DFT results

Mn$_{3}$O$_{7}$Zn(0001) surface (R$\bar{3}$) (Zn termination above 7 O) was studied in r2SCAN+U, where its surface relaxation Δz of the outer Zn atoms (relative to the slab center, outward positive) equals -0.46 Å.
Within r2SCAN+U, CoKNa$_{2}$O$_{4}$ (I$\bar{4}$2m) is found to have a magnitude of C$_{Q}$(Na) of 4.03 MHz, a maximum sodium nuclear quadrupole resonance (NQR) frequency of 2.02 MHz, a V$_{zz}$ at the Co nucleus of 0.081 ×10²¹ V/m², a cobalt electric field gradient (EFG) asymmetry parameter of 0.00, a magnitude of C$_{Q}$(Co) of 0.822 MHz and a maximum cobalt nuclear quadrupole resonance (NQR) frequency of 0.176 MHz.
Ga$_{4}$La$_{5}$Sc$_{4}$ (I4/m) was studied in DFT (r2SCAN), where its occupation n_5d per La atom equals 2.1, its centroid of the occupied La 5d PDOS (E$_{F}$ = 0) equals -1.25 eV, its occupation n_4f per La atom equals 0.1, its centroid of the occupied La 4f PDOS (E$_{F}$ = 0) equals -0.82 eV, its occupation n_3d per Sc atom equals 1.7 and its centroid of the occupied Sc 3d PDOS (E$_{F}$ = 0) equals -1.13 eV.
Holes in SrPt4P6 (C2/c) was studied in r2SCAN + spin-orbit coupling (remark: The undoped crystal's own electrons and holes change the coefficient by 10 μV/K or more up to 10¹⁸ per cm³ at 600 K and up to 10¹⁹ at 900 K, and the second set's often at heavier doping and lower temperature too. Those values, of which some even have their sign reversed, hang on the gap, and on giving electrons and holes the same relaxation time. r2SCAN usually makes a gap too narrow. HSE06 gives these bands a gap of 0.84 eV), where its peak relaxation-time-normalized power factor at 300 K equals 17 ×10¹⁰ W/(m K² s), its peak relaxation-time-normalized power factor at 600 K equals 35 ×10¹⁰ W/(m K² s) and its peak relaxation-time-normalized power factor at 900 K equals 50 ×10¹⁰ W/(m K² s).
Ca$_{3}$Pb$_{2}$SnTe$_{6}$ (C2/m) was studied in hybrid DFT (HSE06), where its calculated energy gap equals 1.81 eV.
Within DFT (r2SCAN), N$_{\mathrm{i}}$ in melt-quenched amorphous Al–Hf–O (25 at.% Al, 12.5 at.% Hf and 62.5 at.% O) (avg. over sites) (remark: the same calculation in HSE06 failed its lab check; a learned potential made the glass) is found to have a (0/−3) transition level above the valence band of 2.07 eV.
K6MoBr12 (R-3) was studied in r2SCAN+rVV10, where its magnitude of C$_{Q}$(Mo) equals 0.725 MHz and its maximum molybdenum nuclear quadrupole resonance (NQR) frequency equals 0.217 MHz.
An atomically thin sheet of Cl$_{4}$MoOTl was studied in hybrid DFT (HSE06), where its ionisation energy equals 7.28 eV.
Within r2SCAN+U shifted to the HSE06 gap, CrGaNa$_{2}$O$_{4}$ (P2/m) is found to have an index of refraction at 589 nm for light polarized perpendicular to the ab-plane of 1.82, an index of refraction along b at a wavelength of 589 nm of 1.94 and a refractive index along the a axis at 589 nm of 1.94.
Within DFT (r2SCAN), SmMoO4F (P21/c) is found to have a ΔE$_{f}$ of -3.06 eV atom⁻¹.
barium orthosilicate (P2$_{1}$/m) was studied in DFT (r2SCAN), where its elastic constant C$_{11}$ equals 87.9 GPa, its elastic constant C$_{12}$ equals 38.3 GPa, its elastic constant C$_{13}$ equals 35.6 GPa, its elastic constant C$_{22}$ equals 88.6 GPa, its elastic constant C$_{23}$ equals 34.2 GPa and its elastic constant C$_{33}$ equals 64.3 GPa.
Sr2CaO3 (Fddd) was studied in GW (G₀W₀@r2SCAN), where its calculated E$_{g}$^dir equals 5.83 eV, its QP renormalization factor Z$_{VBM}$ equals 0.77, its Z$_{CBM}$ equals 0.85, its calculated band gap including spin-orbit coupling equals 5.81 eV and its calculated lowest direct energy gap with spin–orbit effects equals 5.81 eV.
Cs4KLiFe2F12 (R-3m) was studied in r2SCAN+U, where its energy above hull (E$_{hull}$) equals 0.0 meV atom⁻¹ and its volumetric mass density equals 4.25 g/cm³.
Dy$_{3}$Ga$_{9}$Pt$_{2}$ (Immm) was studied in DFT (r2SCAN), where its real part of the relative permittivity at 633 nm equals 3.8 and its imaginary part of the dielectric constant at a wavelength of 633 nm equals 24.
Within DFT (r2SCAN), Nb$_{5}$Sb$_{2}$Ta(101) surface (P$\bar{4}$m2) (TaNb termination above 2 Nb and, on the other side, 2 Sb termination above 2 Nb) is found to have an avg. surface energy γ$_{s}$ of 2.09 J m-2 and an average isotropic surface stress (positive = tensile) of 2.8 N/m.
Within DFT (r2SCAN), Ca$_{4}$Sn$_{2}$Zn (R$\bar{3}$m) is found to have an elastic constant C$_{11}$ of 71.2 GPa, an elastic constant C$_{12}$ of 18.0 GPa, an elastic constant C$_{13}$ of 17.0 GPa, an elastic constant C$_{33}$ of 70.4 GPa, an elastic constant C$_{44}$ of 25.9 GPa and an elastic constant C$_{14}$ of 0.9 GPa.
Within DFT (r2SCAN), Nd3ReO7 (Cmcm) is found to have a shear modulus of 72.6 GPa, a Young's modulus of 187 GPa, a Poisson's ratio of 0.28, a volumetric mass density of 7.86 g/cm³, an inverse volume compressibility of 139 GPa and an A^U of 0.30.
Hf$_{5}$N$_{4}$Y (C2/m) was studied in DFT (r2SCAN), where its V/N equals 14.5 A^3/atom.
Within DFT (r2SCAN), the V/GaAs (110) interface is found to have an interfacial energy γ of 0.255 J m-2.
The 193Ir Mössbauer spectrum of YZr2Ir2In3 (Amm2) was studied in DFT (r2SCAN), where its Ir IS vs. Ir metal equals 1.56 mm/s.
P63/mmc Ti(10-10) on I4/mmm Ba3In2O6(001) was studied in r2SCAN+rVV10 with HSE06 band edges (remark: this method failed a lab check: a barrier's change between two metals on one substrate), where its barrier height Φ$_{Bn}$ equals 0.207 eV and its barrier height Φ$_{Bp}$ equals 1.91 eV.
Within DFT-LDA, cubic molybdenum monocarbide is found to have a ΔE$_{f}$ of 0.04 eV atom⁻¹. As measured, MoC (phase not stated) has a formation enthalpy of -2 kcal/mol, or -0.0434 eV/atom (298 K).
Within hybrid DFT (HSE06), AlGaTe$_{2}$ (P$\bar{6}$m2) is found to have a calculated E$_{g}$^dir of 1.68 eV and a calculated band gap including spin-orbit coupling of 0.98 eV.
Within hybrid DFT (HSE06), Cl$_{4}$CoLiRb (P2$_{1}$/m) is found to have a magnitude of the largest Co magnetic moment within atomic spheres of 2.58 μ_B.
Within DFT (r2SCAN), CoIrSi (P4/nmm) is found to have a mean imaginary part of the interband dielectric function from 800 to 2500 nm of 25.
CeCo2P2 (I4/mmm, No. 139) was studied in DFT (r2SCAN), where its elastic constant C$_{11}$ equals 293 GPa, its elastic constant C$_{12}$ equals 63.0 GPa, its elastic constant C$_{13}$ equals 83.4 GPa, its elastic constant C$_{33}$ equals 205 GPa, its elastic constant C$_{44}$ equals 131 GPa and its elastic constant C$_{66}$ equals 109 GPa.
Within DFT (r2SCAN), GaLa$_{3}$O$_{6}$ (Cmc2$_{1}$) (at T = 300 K) is found to have a frequency at 50% cumulative lattice thermal conductivity of 44 cm^-1 and a frequency at 90% cumulative lattice thermal conductivity of 132 cm^-1.
L12 Ir$_{3}$Ti (at T = 300 K) was studied in DFT (r2SCAN), where its median mean free path of heat-carrying phonons equals 44 nm, its median group speed of heat-conducting phonon modes equals 2.6 km/s and its median relaxation time τ of the heat carriers equals 17 ps.
CrMn$_{5}$O$_{24}$P$_{6}$ (P1) was studied in r2SCAN+U, where its energy separation between the spin-up and spin-down valence band maxima equals 0.23 eV and its CBM offset between the two spin channels equals 0.25 eV.
Within r2SCAN + spin-orbit coupling, conduction-band electrons in AsIn$_{4}$P$_{3}$ (P$\bar{4}$3m) is found to have a peak relaxation-time-normalized power factor at 300 K of 0.95 ×10¹⁰ W/(m K² s), a peak relaxation-time-normalized power factor at 600 K of 2.6 ×10¹⁰ W/(m K² s) and a peak relaxation-time-normalized power factor at 900 K of 4.8 ×10¹⁰ W/(m K² s).
Within AM05, vanadium(III) fluoride (Pm$\bar{3}$m) (collinear uudd ordering) is found to have a net spin moment of 0.00 μB/atom.
Fe$_{2}$O$_{5}$Ra$_{2}$ (P4/mmm) was studied in r2SCAN+U, where its nearest-neighbour Fe–O distance equals 1.90 Å and its nearest-neighbour Ra–O distance equals 2.81 Å.